Calculations on LaNiPtZn (space group #160) with r²SCAN yield an unscreened Drude plasma energy of 4.13 eV, a lowest principal unscreened plasma frequency of 3.10 eV, a lowest bulk plasmon energy of 8.42 eV, a quasi-static Q_LSPR (−ε1/ε2) at 633 nm of 0.29, a solar absorptance αs (opaque) of 40 % and a daylight transmission at 10 nm thickness of 26 %. With r²SCAN, we obtain for SrAlF6 (space group #166) an unscreened Drude plasma energy of 1.12 eV, a lowest principal unscreened plasma frequency of 0.50 eV, a lowest bulk plasmon energy of 1.83 eV, a spectral width of the transmission window above the plasmon of 9.41 eV, a solar absorptance αs (opaque) of 80 % and a daylight transmission at 10 nm thickness of 98 %. With r²SCAN, we obtain for FeNi2Ir (space group #59) an unscreened Drude plasma energy of 4.34 eV, a solar absorptance αs (opaque) of 35 %, a daylight transmission at 10 nm thickness of 11 %, a spectral width of the indefinite-permittivity range of 0.00 eV and an average interband ε₂ between 800 and 2500 nm of 49. With r²SCAN, we obtain for TiCuP2 (space group #129) an unscreened Drude plasma energy of 4.16 eV, a lowest principal unscreened plasma frequency of 2.78 eV, a lowest bulk plasmon energy of 19.84 eV, a solar absorptance αs (opaque) of 45 %, a daylight transmission at 10 nm thickness of 18 % and a spectral width of the indefinite-permittivity range of 0.00 eV. With r²SCAN, we obtain for Y6CuSe5 (space group #12) an unscreened Drude plasma energy of 2.40 eV, a lowest principal unscreened plasma frequency of 2.31 eV, a lowest bulk plasmon energy of 16.24 eV, a quasi-static Q_LSPR (−ε1/ε2) at 633 nm of 0.15, a solar absorptance αs (opaque) of 56 % and a daylight transmission at 10 nm thickness of 58 %. Calculations on BaRuInGa2 (space group P4/mmm) with r²SCAN yield an unscreened Drude plasma energy of 2.92 eV, a lowest principal unscreened plasma frequency of 2.39 eV, a lowest bulk plasmon energy of 12.00 eV, an interband absorption edge of 0.59 eV, a solar absorptance αs (opaque) of 57 % and a daylight transmission at 10 nm thickness of 26 %. With r²SCAN, we obtain for Pd5AuSi (space group #123) an unscreened Drude plasma energy of 5.69 eV, a lowest principal unscreened plasma frequency of 4.66 eV, a quasi-static Q_LSPR (−ε1/ε2) at 633 nm of 0.40, a solar absorptance αs (opaque) of 37 %, a daylight transmission at 10 nm thickness of 29 % and a spectral width of the indefinite-permittivity range of 0.00 eV. Calculations on Pt2CuSi4 (space group #166) with r²SCAN yield an unscreened Drude plasma energy of 5.98 eV, a lowest principal unscreened plasma frequency of 4.47 eV, a lowest bulk plasmon energy of 19.25 eV, a quasi-static Q_LSPR (−ε1/ε2) at 633 nm of 0.19, a solar absorptance αs (opaque) of 38 % and a daylight transmission at 10 nm thickness of 29 %.